Simulation summary

Sc4Pt2Ag in R-3m, (10-11) surface, 3.9 Å film | SevenNet-0 (machine-learned potential) | specific surface energy: 1.07 J m-2
Cm3SbO7 in Cmcm | r²SCAN | m*_h,a: 5.5 m0 | m*_h,b: 10 m0 | c-axis hole mass m_h,c: 21 m0
Sc6AlN7 in R-3 | r²SCAN | calculated widest band gap in the vicinity of the Fermi level: 0.576 eV | calculated gap between the highest occupied and lowest unoccupied levels: 0.576 eV
K2NaCuF6 elpasolite | r²SCAN and HSE06 | optical permittivity ε_opt: 2.26 | ionic contribution to the dielectric constant: 4.25 | real part of the refractive index: 1.50 | birefringence: 0.000 | sub-gap reflectivity R: 0.041 | α_e: 9.71 Å³ per formula unit
Cs5PtAs2 in P63/mmc | r²SCAN+rVV10 | Pt local moment: 0.28 Bohr magnetons | As local moment: 0.11 Bohr magnetons
MnP-type PtSi, Pt 4f7/2 core level | HSE06 | binding energy relative to the Fermi level: 71.94 eV
C18H14O2Se2 in P-1, (001) plane strained biaxially by +3%, remaining dimensions unchanged | rVV10 | strain energy: 1.895 meV per atom | average in-plane stress (tensile positive): 0.813 GPa
ZnInGaTe4 in I-4, holes | HSE06 + spin-orbit coupling | maximum S²σ/τ at 300 K for abs(S) ≥ 100 μV/K: 5.9 ×10¹⁰ W/(m K² s)
SiNH6F in R3m, at 0.5 GPa | r²SCAN+D3(BJ) | median of the optical transition energies: 10.84 eV
BaNi2In2 in P4/nmm | r²SCAN | unscreened Drude plasma energy: 4.01 eV | smallest principal value of unscreened ħω_p: 2.66 eV | energy of the lowest plasmon mode: 10.46 eV | plasmonic FOM (−Re ε/Im ε) at 633 nm: 0.47 | total solar absorptance of an opaque surface: 37 % | daylight transmittance of a 10 nm film: 34 %
MgTa2N4 in P4122 | r²SCAN | volumetric mass density: 8.83 g/cm^3 | E_hull (compound itself excluded from the hull): 77 meV per atom | energy of cohesion: 6.47 eV/atom
BaScF6 in R-3m | r²SCAN | F local moment: 0.17 Bohr magnetons